Computed values

According to r2SCAN0, magnesite (MgCO₃) (R3̄c, #167) has a cell volume V (hexagonal axes, Z = 6) of 273.3 Å³.
At the DFT (r2SCAN) level, luberoite (Pt₅Se₄) shows a cell volume V of 338.0 Å³ and a number of formula units Z of 2.
At the r2SCAN+rVV10 level, PdCaAs₂ (Cmcm, #63) shows a unit cell volume of 347.8 Å³ and a number of atoms in the cell of 16.
At the rigid-ion Morse (force field) level, Zr₃Ba₄O₁₀ (I4/mmm, #139) shows a unit-cell volume (34 atoms) of 534.4 Å³.
At the DFT (r2SCAN) level, Sr2UN3Cl (P63/mmc) shows a volume of the unit cell (14 atoms) of 281.4 Å³ and a volume per atom of 20.10 Å³.
At the rev-vdW-DF2 level, SnGeTe₂ (Pmn2₁, #31) shows a unit cell volume of 239.8 Å³, a number of formula units Z of 2 and a volume per atom of 29.98 Å³.
At the PET-OMATPES (a learned potential that was trained on r2SCAN), at its own relaxed structure and not DFT's level, TiCoSn (F-43m) shows a volume of the unit cell of 207.1 Å³ and a number of atoms in the cell of 12.
At the r2SCAN+rVV10 level, Ru₄Ag₃Te₉Br (P2₁, #4) shows a cell volume V (Z = 2) of 792.9 Å³.